formula	space group	measured	functional	result
Y3IrCu2Al3	P-62m	-	r²SCAN	shear modulus 34.7 GPa; Young's modulus 92.6 GPa; Poisson ratio 0.33; density 6.38 g/cm³; hydrostatic bulk modulus 93.3 GPa; universal anisotropy index 0.43
La4Al6O15	C2/c	-	r²SCAN	shear modulus 32.7 GPa; Young's modulus 87.1 GPa; Poisson ratio 0.33; density 4.71 g/cm³; hydrostatic bulk modulus 82.8 GPa; universal anisotropy index 0.91
Sc3GaN2	No. 194	-	r²SCAN	shear modulus 101 GPa; Young's modulus 243 GPa
YMgGaGe2	No. 156	-	r²SCAN	shear modulus 45.9 GPa; Young's modulus 113 GPa; Poisson ratio 0.23; density 5.02 g/cm³; hydrostatic bulk modulus 68.6 GPa; universal anisotropy index 0.08
3R-tantalum disulphide	-	TaS2 (hexagonal): density = 6.86 g/cm³ (298 K)	r2SCAN+rVV10	shear modulus 33.3 GPa; Young's modulus 83.0 GPa; Poisson ratio 0.24; density 6.91 g/cm³; hydrostatic bulk modulus 37.8 GPa; universal anisotropy index 6.6
tantalum(III) nitride	No. 189	Young's modulus = 575.65 GPa (ε, 293 K)	r²SCAN	shear modulus 199.2 GPa; Young's modulus 497 GPa
iron diindium tetraselenide	No. 121	-	r2SCAN+rVV10	shear modulus 17.9 GPa; Young's modulus 46.0 GPa; Poisson ratio 0.29; density 5.25 g/cm³; hydrostatic bulk modulus 35.8 GPa; universal anisotropy index 1.5
Ce2CO	No. 141	-	r²SCAN	shear modulus 71 GPa; Young's modulus 174 GPa
La3CSb	No. 221	-	r2SCAN+rVV10	shear modulus 43 GPa; Young's modulus 106 GPa
CaMn2PN	No. 63	-	r²SCAN	shear modulus 67.8 GPa; Young's modulus 155 GPa; Poisson ratio 0.14; density 4.46 g/cm³; hydrostatic bulk modulus 71.0 GPa; universal anisotropy index 0.17
Ni5O4(AsO4)2	No. 5	-	r2SCAN+U	shear modulus 61 GPa; Young's modulus 155 GPa
Fe2Co3Ni	Cmmm	-	r²SCAN	shear modulus 98.1 GPa; Young's modulus 253 GPa; Poisson ratio 0.29; density 8.60 g/cm³; hydrostatic bulk modulus 202 GPa; universal anisotropy index 1.6
sodium bismuth disulfide	No. 13	-	r2SCAN+rVV10	shear modulus 31 GPa; Young's modulus 77 GPa
HfZr3Bi2Sb2	No. 156	-	r2SCAN+rVV10	shear modulus 46.4 GPa; Young's modulus 120 GPa; Poisson ratio 0.29; density 9.13 g/cm³; hydrostatic bulk modulus 97.0 GPa; universal anisotropy index 1.9
SrCaMgSbAs	No. 36	-	r2SCAN+rVV10	shear modulus 26.6 GPa; Young's modulus 65.9 GPa; Poisson ratio 0.24; density 3.96 g/cm³; hydrostatic bulk modulus 40.6 GPa; universal anisotropy index 0.62
zirconium digermanide	No. 70	-	r²SCAN	shear modulus 88.0 GPa; Young's modulus 212 GPa; Poisson ratio 0.20; density 7.24 g/cm³; hydrostatic bulk modulus 116 GPa; universal anisotropy index 0.28
Sr3Mn2RhO9	No. 164	-	r2SCAN+U	shear modulus 106 GPa; Young's modulus 261 GPa; Poisson ratio 0.23; density 5.98 g/cm³; hydrostatic bulk modulus 160 GPa; universal anisotropy index 0.00
Ge5O(AsO4)6	No. 167	-	r2SCAN+rVV10	shear modulus 44 GPa; Young's modulus 108 GPa
KV3O7	No. 59	-	r2SCAN+U	shear modulus 25 GPa; Young's modulus 59 GPa
C15 yttrium dialuminide	-	density = 3.933 g/cm³ (X-ray density), bulk modulus = 80 GPa	r²SCAN	shear modulus 68.5 GPa; Young's modulus 162 GPa; Poisson ratio 0.18; density 3.92 g/cm³; hydrostatic bulk modulus 85.6 GPa; universal anisotropy index 0.06
K4Ti3S14	No. 15	-	r²SCAN	shear modulus 10.3 GPa; Young's modulus 26.4 GPa; Poisson ratio 0.28; density 2.44 g/cm³; hydrostatic bulk modulus 19.2 GPa; universal anisotropy index 1.8
Ni5Cu	No. 123	-	r²SCAN	shear modulus 96.4 GPa; Young's modulus 251 GPa; Poisson ratio 0.30; density 9.28 g/cm³; hydrostatic bulk modulus 209 GPa; universal anisotropy index 0.89
Nb3Tc	No. 225	-	r²SCAN	shear modulus 65 GPa; Young's modulus 176 GPa
Nb6Pd7	R-3m	-	r²SCAN	shear modulus 75 GPa; Young's modulus 199 GPa